SrHfO3/La0.5Bi0.5Ga0.5In0.5O3 heterojunction, pseudomorphic on SrHfO3(001) / a dielectric-dependent hybrid + SOC / valence band offset (SrHfO3 relative to La0.5Bi0.5Ga0.5In0.5O3): -0.943 eV / calculated band gap of SrHfO3: 6.437 eV / calculated band gap of La0.5Bi0.5Ga0.5In0.5O3: 3.920 eV
PdSO4 (C2/c, No. 15), Cu_i defect / DD-RSH-CAM / E(+/2+) - E_VBM: 2.05 eV / E_CBM - E(+/2+): 3.60 eV / E(0/+) - E_VBM: 3.13 eV / E_CBM - E(0/+): 2.52 eV
SrNi3Sn2 (P63/mmc, No. 194) / r2SCAN meta-GGA / CIE 1976 lightness: 73 / CIELAB red-green coordinate a*: 2 / b*: 7 / metric chroma C*ab: 7
CaCoNiB2 (I-4m2, No. 119) / r2SCAN meta-GGA / Co–B nearest-neighbor distance: 1.97 Å / Ni–B nearest-neighbor distance: 1.97 Å / Ca–B nearest-neighbor distance: 2.94 Å
NH4BAsO4F (Cc, No. 9), holes / HSE06 + SOC (remark: The holes are so heavy that they may hop rather than move in bands, which the calculation assumes) / (PF/τ)_max (300 K): 5.1 ×10¹⁰ W/(m K² s) / (PF/τ)_max (600 K): 4.7 ×10¹⁰ W/(m K² s) / (PF/τ)_max (900 K): 4.6 ×10¹⁰ W/(m K² s)
InSn (Cmmm, No. 65) / r2SCAN meta-GGA / maximum ρλ over the transport axes: 8.10 ×10⁻¹⁶ Ω m²
Bi3Mg2Sb3O14 (R-3m, No. 166), holes / HSE06 + SOC / Seebeck coefficient S at T = 300 K and doping concentration 1e+18 cm⁻³: 727 uV/K / Seebeck coefficient S at T = 300 K and doping concentration 1e+19 cm⁻³: 529 uV/K / Seebeck coefficient S at T = 300 K and doping concentration 1e+20 cm⁻³: 331 uV/K / Seebeck coefficient S at T = 300 K and doping concentration 1e+21 cm⁻³: 137 uV/K
CsCuPo (C2/m, No. 12) / r2SCAN+rVV10 shifted to the HSE06 gap / calculated absorption onset energy minus bandgap: 0.14 eV / photon energy at which the direct absorption coefficient reaches 10 μm⁻¹: 2.42 eV / linear absorption coefficient (direct transitions, 589 nm): 7.8 per μm / η_max of an ideal 0.5 μm thick solar cell (direct transitions only): 22.9 %
PtHg (P63/mmc, No. 194) / r2SCAN meta-GGA / volumetric mass density: 15.81 g/cm^3 / cohesive energy Ec: 3.00 eV atom⁻¹ / density of states at the Fermi level: 0.461 per eV per atom
Hf4Ru5In (P4/mmm) / r2SCAN meta-GGA / bulk modulus B: 204 GPa
Ti4Be2C5 (P-3m1), (01-14) surface / r2SCAN meta-GGA / work function: 4.5 eV
TiCl3, sheet, +4% uniaxial strain along a shortest lattice vector / WC / work function: 5.1 eV
BeAs2 (C2/c, No. 15), Si_As defect, site 8f at 0.24 0.31 0.25 / r2SCAN with HSE06 band edges / E(-/0) - E_VBM: 0.03 eV / E_CBM - E(-/0): 0.98 eV
Ca2MgPd4Si3 (P-4m2, No. 115) / r2SCAN meta-GGA / intraband plasma frequency: 4.74 eV / root mean square (RMS) electron velocity on the Fermi surface: 5.59 ×10⁵ m/s / resistivity–mean free path product (ρλ): 12.8 ×10⁻¹⁶ Ω m² / lowest free-carrier plasma energy: 3.99 eV / plasma frequency along the direction where it is highest: 5.08 eV / resistivity–mean free path product along the best axis: 10.8 ×10⁻¹⁶ Ω m²
NiSi (Pmmn), dilute As solute / r2SCAN meta-GGA / E_sol(As): 1.09 eV / solution energy of As at the solubility limit: 1.18 eV / As impurity relaxation volume Ω_rel: 4.1 Å^3
RbYSnS3 (Pnma) / r2SCAN+rVV10 / convex hull distance ΔE_hull: 40 meV per atom / cohesive energy Ec: 4.57 eV atom⁻¹ / volumetric mass density: 3.63 g/cm^3 / spin-orbit-corrected formation energy per atom: -1.586 eV atom⁻¹